Computed values

Y-Au compound YAu in Cmcm by DFT (r2SCAN) -> cell volume V 190.3 Å³, number of formula units Z 4, volume per atom 23.79 Å³
CoNiAgIr in Pmm2 by r²SCAN+rVV10 -> unit cell volume (4 atoms) 53.79 Å³
Y4AsPS3 in P-6m2 by optB88-vdW -> unit cell volume (Z = 1) 225.1 Å³
copper niobium fluoride (CuNbF6) in P-31c by DFT (r2SCAN) -> volume of the conventional unit cell 212.8 Å³, number of atoms in the cell 16
Ru-Rh-Ag compound RuRh2Ag in P3m1 by MACE-MPA-0 (machine-learned potential) -> conventional cell volume (Z = 1) 59.45 Å³
lithium actinium phosphide (Li3AcP2) in P-3m1 by hybrid DFT (HSE06) -> unit cell volume 113.0 Å³, number of formula units Z 1
Nd-Pr-Ni-Zn compound NdPr4Ni2Zn3 in P4/mmm by DFT-PBE -> volume of the conventional unit cell 239.9 Å³, number of atoms in the cell 10, volume per atom 23.99 Å³
Ba4Mg4Al3Ga in I4mm by PET-OMAD-S (machine-learned potential) -> volume of the unit cell 738.5 Å³, number of formula units Z 2, volume per atom 30.77 Å³
TiVO3 in R-3 by hybrid DFT (HSE06) -> unit cell volume (hexagonal axes) 312.0 Å³, number of formula units Z 6
Hf2TiGeC4 in P3m1 by MACE-MPA-0+D3(BJ) (machine-learned potential) (remark: doubtful: it relaxed to a cell whose proportions differ from the given one's by over 8%) -> conventional cell volume 109.4 Å³, number of formula units Z 1
Cu2Bi2O2SSe in P4mm by r²SCAN+D3(BJ) -> conventional cell volume 131.0 Å³, number of atoms in the cell 8
rubidium platinum carbide (Rb2PtC2) in P-3m1 by DFT-PBEsol -> unit-cell volume (5 atoms) 128.0 Å³, volume per atom 25.59 Å³
Ti-In-Ga compound Ti2InGa in P4/mmm by PET-OMat-S (machine-learned potential) -> cell volume 70.18 Å³, number of formula units Z 1, volume per atom 17.55 Å³
yttrium zirconium nitride (Y2Zr2N3) in C2/m by DFT (r2SCAN) -> unit cell volume (28 atoms) 428.1 Å³, volume per atom 15.29 Å³
Ir-Ag-Cu compound IrAg2Cu3 in P2/m by hybrid DFT (HSE06) -> unit cell volume (Z = 1) 84.63 Å³
HfMo4CN4 in Imm2 by DFT-PBEsol -> unit cell volume 208.9 Å³, number of formula units Z 2, volume per atom 10.44 Å³
magnesium arsenide (MgAs2) in I4122 by DFT (LDA) -> volume of the conventional unit cell (Z = 4) 275.2 Å³, volume per atom 22.93 Å³
Mn-Co-Ga compound MnCo2Ga8 in Cmmm by DFT (r2SCAN) -> conventional cell volume (22 atoms) 356.2 Å³
Sc-Ag-Li compound Sc2AgLi in Cmcm by PET-OMat-S (machine-learned potential) -> unit cell volume (Z = 4) 324.8 Å³
cesium sodium cadmium fluoride (Cs3NaCd2F9) in P-3m1 by DFT (r2SCAN) -> unit cell volume (Z = 1) 265.7 Å³
Tl3IF2 in P21/m by r²SCAN+rVV10 -> unit cell volume (12 atoms) 326.2 Å³
Cs2WNIBr4 in I4mm by hybrid DFT (HSE06) -> conventional cell volume 700.7 Å³, number of atoms in the cell 18
Hg4MgS4Se in R3m by mBEEF -> volume of the unit cell (hexagonal axes) 784.9 Å³, number of formula units Z 3, volume per atom 26.16 Å³
ZrNi2Cu in P4/mmm by OFR2 -> unit cell volume (Z = 1) 53.69 Å³
titanium tungsten cobalt germanide (TiWCo2Ge2) in I-42d by DFT (r2SCAN) -> cell volume V 348.5 Å³, number of atoms in the cell 24, volume per atom 14.52 Å³
Nd-Mn-Cd compound Nd4MnCd in F-43m by DFT-PBE -> unit cell volume 2787 Å³, number of atoms in the cell 96, volume per atom 29.03 Å³
wurtzite-stannite Cu2CdGeS4 in Pmn21 by B3LYP -> cell volume V 339.0 Å³, number of atoms in the cell 16
Ta-Os-Rh compound TaOsRh2 in C2/m by hybrid DFT (HSE06) -> conventional cell volume (Z = 2) 115.2 Å³, volume per atom 14.40 Å³
perovskite PrMnO3 by r²SCAN+U -> unit-cell volume (Z = 4) 242.0 Å³, volume per atom 12.10 Å³
Mo2Ti2CN3 in Pmm2 by PET-MAD-S 1.6 (machine-learned potential) -> cell volume (Z = 1) 79.28 Å³
copper nickel tin antimonide (Cu4Ni2Sn3Sb3) in R32 by HISS -> volume of the conventional unit cell (hexagonal axes) 649.2 Å³, number of atoms in the cell 36
MgCo3V4O12 in Im-3 by PET-OMat-S (machine-learned potential) -> unit cell volume (Z = 2) 404.0 Å³